Calculated properties

CsAgZn2Cl6 (C2/c) / r²SCAN+rVV10 / electric field gradient (EFG) Vzz at zinc nuclei 4.11 ×10²¹ V/m² / (Vxx − Vyy)/Vzz at the Zn site 0.95 / magnitude of CQ(Zn) 12.1 MHz / maximum zinc nuclear quadrupole resonance (NQR) frequency 3.23 MHz
C28H20Cl6FeN4 (P-1) / r²SCAN+rVV10 / elastic stiffness C24 1.0 GPa / elastic stiffness C25 1.4 GPa / elastic stiffness C26 1.3 GPa / elastic stiffness C34 4.2 GPa / elastic stiffness C35 0.4 GPa / elastic stiffness C36 -0.3 GPa